DFT results

We ran r2SCAN with HSE06 band edges on the Va_Ca defect in SrCaNF (R3m, #160) (in the growth that favours it most) and found that its ΔHf (EF = E_VBM + Eg/2) is 3.10 eV.